Calculated properties

crystal  symmetry  functional  remark  ΔH_f [eV/atom]  lab value
SrHf₂ZrN₄  R3̄m  DFT-r2SCAN  -  -1.77  -
potassium metaborate  R3̄c  DFT-r2SCAN  -  -2.47  formation enthalpy = -994.96 kJ/mol (298 K)
Li2ZnCl4  P-42m  DFT-PBEsol  -  -1.57  -
NiAu₅  C2/m  DFT-r2SCAN  -  0.06  -
Ag₃InAl₂Se₆  I4̄  DFT-HSE06  doubtful: it includes the strain energy of another functional's geometry  -0.69  -
lammerite (copper arsenate)  P2₁/c  r2SCAN+U  -  -1.18  formation enthalpy = -1522.6 kJ/mol, or -1.2139 eV/atom (298 K)
Co2Al2Si  P-3m1  DFT-r2SCAN  -  -0.45  -
MgCdTeSe  R3m  r2SCAN+rVV10  -  -0.92  -
TaAu₃  I4/mmm  DFT-PBEsol  -  -0.03  -
Cs2Ag2SrI6  C2/m  r2SCAN+rVV10  -  -1.23  -
La₂VTe₄  C2/m  r2SCAN+rVV10  -  -1.49  -
Sm₈Pd₇BiSb₁₆  I4̄m2  DFT-r2SCAN  -  -0.85  -
MgSnF₄  Cmc2₁  DFT-r2SCAN  -  -3.09  -
CaIr₂Sb₂  P4/nmm  DFT-r2SCAN  -  -0.54  -
K₂Ce₂SnSe₆  C2/m  r2SCAN+rVV10  -  -1.52  -
YCo3Ni2  P6/mmm  DFT-r2SCAN  -  -0.14  -
Ca₆Cu₂N  P2₁/c  DFT-r2SCAN  -  -0.32  -
monoclinic lanthanum vanadate  -  PBE+U  -  -3.17  -
Zn2PdF6  P-31m  DFT-r2SCAN  -  -2.17  -
CsLiGa₂S₄  I4̄  DFT-r2SCAN  -  -1.06  -
YRuAl₄  Pmma  DFT-r2SCAN  -  -0.62  -
Mg₄ZnS₅  R3m  DFT-r2SCAN  -  -1.50  -
Rb3Tl3CdBr8  R-3m  r2SCAN+rVV10  -  -1.35  -
CrNb4  I4/m  DFT-HSE06  doubtful: it includes the strain energy of another functional's geometry  0.26  -
NaSrFeH₆  F4̄3m  DFT-r2SCAN  -  -0.35  -
LiNbZn₆  Fm3̄m  DFT-r2SCAN  -  -0.16  -
ScCuSn2  Cmcm  DFT-r2SCAN  -  -0.16  -
rhombohedral lanthanum nickel manganite  R3̄  DFT-HSE06  -  -2.69  -
La₃Cd  Pm3̄m  DFT-PBEsol  -  -0.14  -
TaRuAs  P6̄m2  DFT-r2SCAN  -  -0.39  -
LaPdSb  P63mc  r2SCAN+rVV10  -  -1.26  -
WRh₃  Pm3̄m  WC  doubtful: it includes the strain energy of another functional's geometry  -0.25  -